Computed values

SrBiSbO6 in P312 by DFT (r2SCAN) -> calculated energy band gap 2.29 eV
TiPtCu2 in I4/mmm by DFT-PBEsol -> calculated energy band gap 0.00 eV
TaTiW4 in C2/m, +0.8% [010] uniaxial strain by DFT (r2SCAN) -> calculated energy band gap 0.00 eV
CsZnBrCl2 in Pnma by hybrid DFT (HSE06) -> calculated energy band gap 5.16 eV